| compound | symmetry | theory | alloy formation enthalpy from the Cm parent compounds Rb4TeSSe4 and Cs4TeSSe4 [meV/atom] |
|---|---|---|---|
| Cs3RbSSe4Te | Cm, monoclinic | DFT-HSE06 | 6.787 |